Computed values

Q: What does r2SCAN meta-GGA give for hexagonal Co3C2 (P63/mmc) (remark: the magnetic order is undecided)?
A: The net magnetic moment is 0.00 μB/atom.